Task: estimate the HSE06+SOC result for p-type carriers in Ba2SnS4 (P2_1/c).
Answer: Seebeck coefficient at 300 K (doping 1e+18 per cm³) 672 μV/K, Seebeck coefficient at 300 K (doping 1e+19 per cm³) 474 μV/K, Seebeck coefficient at 300 K (doping 1e+20 per cm³) 279 μV/K and Seebeck coefficient at 300 K (doping 1e+21 per cm³) 89 μV/K

Q: What does r2SCAN+SOC give for holes in ZnInGaSe4 (I-4)?
A: The Seebeck coefficient at 300 K (doping 1e+18 per cm³) is 505 μV/K, the Seebeck coefficient at 300 K (doping 1e+19 per cm³) is 314 μV/K, the Seebeck coefficient at 300 K (doping 1e+20 per cm³) is 152 μV/K and the Seebeck coefficient at 300 K (doping 1e+21 per cm³) is 53 μV/K.

Q: What does HSE06+SOC give for conduction-band electrons in Sr2ZnGe2O7 (P-42_1m)?
A: The Seebeck coefficient at 300 K (doping 1e+18 per cm³) is -376 μV/K, the Seebeck coefficient at 300 K (doping 1e+19 per cm³) is -188 μV/K and the Seebeck coefficient at 300 K (doping 1e+20 per cm³) is -56 μV/K.

Task: estimate the HSE06+SOC result for conduction-band electrons in CaPd2F6 (C2/c).
Answer: Seebeck coefficient at 300 K (doping 1e+18 per cm³) -688 μV/K, Seebeck coefficient at 300 K (doping 1e+19 per cm³) -490 μV/K, Seebeck coefficient at 300 K (doping 1e+20 per cm³) -294 μV/K and Seebeck coefficient at 300 K (doping 1e+21 per cm³) -116 μV/K